| compound | space group | case | method | m_e* [m_e] |
|---|---|---|---|---|
| Cu2SiSe3 | Cc, monoclinic | carriers: electrons | HSE06 with spin-orbit coupling where it matters, over all directions | 0.18 |